Simulation summary

1. CoPt4Fe3 (space group I4/mmm): PBEsol+DMFT (remark: not the ground state) maximum long-time d-shell magnetic moment in the paramagnetic phase 2.655 μB, maximum short-time (τ = 0) d-shell moment 2.861 μB
2. Fe3As2 (space group P-3m1): PBEsol+DMFT maximum long-time d-shell magnetic moment in the paramagnetic phase 0.840 μB, maximum short-time (τ = 0) d-shell moment 1.860 μB, quasiparticle mass enhancement 1/Z 1.812